* β-As2Te3 (R-3m), Pd substituting for Te (3-fold site), 1 in 21: LDA (remark: doubtful: it includes the strain energy of another functional's geometry) substitutional energy 0.44 eV